At the r2SCAN+rVV10 level, Li₂MgHgI₆ (R3, #146) shows a m*_DOS (electrons) of 2.9 m_0, an electron effective density of states (Nc) at 300 K of 1.2e+20 cm^-3, an energy distance from the lowest conduction band to the next of 1.92 eV, an effective mass of a hole (m*h) of 1.2 m_0, a hole density-of-states effective mass of 1.9 m_0 and an effective valence band density of states (300 K) of 6.3e+19 cm^-3.